| Compound | Space group | System | Functional | Result |
|---|---|---|---|---|
| orthorhombic Ag4Cd3Sn intermetallic | Pmma, #51 | compare: mixture | PBEsol | GGA-PBEsol atomic volume 18.76 Å³ per atom; PBEsol formation enthalpy ΔHf at 0 K -0.042 eV per atom |
| MnCu2 | Pbcm | compare: mixture | PBEsol | GGA-PBEsol atomic volume 11.57 Å³ per atom; PBEsol formation enthalpy ΔHf at 0 K 0.109 eV per atom; largest atomic magnetic moment calculated with the PBEsol functional 2.60 Bohr magnetons |
| trigonal AlSi4C4N | P3m1, #156 | compare: mixture | PBEsol | GGA-PBEsol atomic volume 10.38 Å³ per atom; PBEsol formation enthalpy ΔHf at 0 K -0.480 eV per atom |